Calculated properties

1. orthorhombic Ba2HfO4 [No. 55]: r2SCAN electron effective mass along c 0.33 m0, electron effective mass along a 0.92 m0, electron mass parallel to the b-axis 1.0 m0
2. monoclinic BaSn2F6 [No. 15]: r2SCAN electron effective mass along a direction 5° from [10−1] 1.5 m0, electron effective mass along a direction 24° from [101] 2.4 m0, electron mass parallel to the b-axis 2.9 m0
3. trigonal Zr(HPO3)2 [No. 147]: r²SCAN+rVV10 me* (∥ ab) 0.96 m0, electron effective mass along c 4.0 m0
4. RbBa2Nb3O10 [P4/mmm]: r2SCAN me* (∥ ab) 0.30 m0
5. rhombohedral Ce3PuO8 [No. 166]: r2SCAN me* (∥ ab) 9.3 m0
6. monoclinic Tl4SiSe4 [No. 15]: r²SCAN+rVV10 electron mass parallel to the b-axis 0.34 m0, conduction-band effective mass at 3° from the a axis 0.61 m0, electron effective mass at 3° from the normal to the ab plane 3.1 m0
7. triclinic Cs2U2W2O13 [No. 2]: r2SCAN [01−1]-direction electron mass 1.2 m0, electron effective mass along a direction 4° from [011] 2.1 m0
8. orthorhombic C7H7N3 [No. 29]: r²SCAN+rVV10 electron effective mass along a 0.94 m0, electron mass parallel to the b-axis 2.5 m0, electron effective mass along c 4.1 m0
9. LaGeBO5 [P31]: r2SCAN me* (∥ ab) 0.67 m0, electron effective mass along c 0.72 m0
10. rhombohedral Bi2TeS2 [No. 166]: r²SCAN+rVV10 me* (∥ ab) 0.16 m0, electron effective mass along c 0.70 m0
11. triclinic Pb2P2O7 [No. 2]: r2SCAN effective mass of electrons at an angle of 20° to the crystallographic b axis 0.63 m0, conduction-band effective mass at 32° from the a axis 1.2 m0, electron effective mass along a direction 10° from [10−1] 1.7 m0
12. orthorhombic NaScCl4 [No. 60]: r²SCAN+rVV10 electron effective mass along c 3.7 m0, electron effective mass along a 15 m0
13. orthorhombic SrTeO4 [No. 60]: r2SCAN electron effective mass along c 0.50 m0, electron mass parallel to the b-axis 0.54 m0, electron effective mass along a 0.72 m0
14. rhombohedral ErBe3P3 [No. 148]: r2SCAN me* (∥ ab) 0.34 m0, electron effective mass along c 1.1 m0
15. orthorhombic Dy(SO4)F [No. 62]: r2SCAN electron effective mass along c 0.96 m0, electron effective mass along a 1.3 m0, electron mass parallel to the b-axis 2.5 m0
16. orthorhombic K2AuBi [No. 63]: r²SCAN+rVV10 electron effective mass along c 0.18 m0, electron effective mass along a 0.64 m0, electron mass parallel to the b-axis 0.89 m0
17. monoclinic MgUCl6 [No. 12]: r²SCAN+rVV10 conduction-band effective mass at 6° from the a axis 6.2 m0, electron effective mass at 6° from the normal to the ab plane 24 m0
18. K3USb2Se6 [C2/m]: r²SCAN+rVV10 electron effective mass along a 0.49 m0, electron mass parallel to the b-axis 0.50 m0, out-of-plane (⊥ ab) electron effective mass m* 14 m0
19. KMnAsCl6 [P312]: r²SCAN+U+rVV10 me* (∥ ab) 1.9 m0, electron effective mass along c 1.3 m0
20. VBO3 [P21/m]: r²SCAN+U conduction-band effective mass at 4° from the c axis 3.7 m0, electron mass parallel to the b-axis 8.3 m0, me* (4° from a*) 17 m0
21. tetragonal K2PtCl6 [No. 87]: r²SCAN+rVV10 me* (∥ ab) 0.69 m0, electron effective mass along c 0.68 m0
22. KNaHfS3 [C2/m]: r2SCAN me* (5° from a*) 0.64 m0, conduction-band effective mass at 5° from the c axis 1.1 m0, electron mass parallel to the b-axis 1.8 m0
23. triclinic Rb4Ga2S5 [No. 2]: r²SCAN+rVV10 electron effective mass at 7° from the normal to the ab plane 0.32 m0, electron effective mass along a direction 7° from [1−10] 0.36 m0, electron effective mass along a direction 9° from [110] 0.41 m0
24. monoclinic Ca3Zr2SnN6 [No. 12]: r2SCAN electron mass parallel to the b-axis 0.29 m0, electron effective mass along a direction 4° from [101] 0.44 m0, electron effective mass along a direction 6° from [10−1] 1.1 m0
25. monoclinic C16H14N8S2 [No. 14]: r²SCAN+rVV10 me* (2° from a*) 1.6 m0, electron mass parallel to the b-axis 3.6 m0, conduction-band effective mass at 2° from the c axis 9.6 m0
26. monoclinic BaPuBr4 [No. 15]: r²SCAN+rVV10 electron effective mass along c 0.82 m0
27. KSr2MnBr8 [P2/m]: r²SCAN+U+rVV10 electron effective mass m* parallel to the reciprocal axis a* 7.4 m0, electron mass parallel to the b-axis 43 m0
28. triclinic MgCoFe2Ti3(PO4)6 [No. 1]: r²SCAN+U electron effective mass along a direction 13° from [111] 34 m0
29. Na3PtO4 [P2/c]: r2SCAN electron effective mass at 2° from the normal to the ab plane 19 m0, electron mass parallel to the b-axis 28 m0, conduction-band effective mass at 2° from the a axis 34 m0
30. monoclinic Na3Np2PuSe6 [No. 12]: r²SCAN+rVV10 electron mass parallel to the b-axis 2.4 m0, conduction-band effective mass at 7° from the a axis 4.7 m0, electron effective mass at 7° from the normal to the ab plane 25 m0
31. monoclinic Ge(SO4)2 [No. 12]: r²SCAN+rVV10 conduction-band effective mass at 18° from the c axis 0.53 m0, me* (18° from a*) 1.1 m0, electron mass parallel to the b-axis 1.6 m0
32. Cs2PdPo2 [Immm]: r²SCAN+rVV10 electron effective mass along a 0.40 m0, electron mass parallel to the b-axis 0.40 m0, electron effective mass along c 3.5 m0